Calculated properties

Crystal & Space group & System & Method & Calculated electronic band gap [eV] & observed \\
\hline
La2RuAlO6 & P4/mmm & at 12 GPa & RPBE & 0.0 & - \\
brucite (Mg(OH)2) & - & - & vdW-DF3-opt2 & 4.4 & - \\
Cs2NiCoO4 & Cmc21 & - & r²SCAN+U & 1.7 & - \\
zinc-blende InP & F-43m & - & HSE06 hybrid DFT & 1.4 & band gap 1.35 eV (cubic (-43m)) \\